Within a learned potential, harmonic, at constant volume, on a structure that the potential relaxed and DFT didn't, CsO8P2Ta (P2_1/m) is found to have a harmonic heat capacity at 298 K by a learned potential of 200 J/(mol K).